DFT results

trigonal Ta3ZrW2C3 (P3m1, no. 156)
functional: DFT-HSE06
cell volume: 123.1 Å³
number of atoms in the cell: 9

rhombohedral LaInO2 (R-3m, no. 166)
functional: DFT-r2SCAN
conventional cell volume (hexagonal axes, Z = 3): 229.6 Å³

tetragonal MgTi2Sn (P4/mmm, no. 123)
functional: DFT-r2SCAN
cell volume (Z = 1): 74.55 Å³

hexagonal La3TiSb5 (P63/mcm, no. 193)
functional: DFT-PBEsol
unit cell volume: 479.4 Å³
number of atoms in the cell: 18
volume per atom: 26.63 Å³

Ru2PtNiAl4 (P4mm)
functional: DFT-HSE06
unit-cell volume (8 atoms): 104.8 Å³

hexagonal potassium arsenide
functional: DFT-PBE
volume of the conventional unit cell (8 atoms): 309.3 Å³

hcp terbium metal (P63/mmc, no. 194)
functional: DFT-PBE
remark: not the ground state
cell volume: 64.90 Å³
number of atoms in the cell: 2
volume per atom: 32.45 Å³

C15 Laves phase CeIr2
functional: DFT-PBE
unit cell volume: 443.0 Å³
number of atoms in the cell: 24

orthorhombic UFeSe3 (Cmcm, no. 63)
functional: PET-OMat-S (machine-learned potential)
unit-cell volume: 385.1 Å³
number of atoms in the cell: 20

Sr23CuHf4O32 (Cm)
functional: r2SCAN0
unit cell volume: 2054 Å³
number of atoms in the cell: 120

rhombohedral selenium (Se) (R-3m, no. 166)
functional: PET-OMat-S+D3(BJ) (machine-learned potential)
volume of the conventional unit cell (hexagonal axes, 6 atoms): 146.6 Å³

monoclinic Hg2Zn2(SO4)3 (C2/c, no. 15)
functional: r2SCAN+rVV10
unit cell volume (Z = 4): 1015 Å³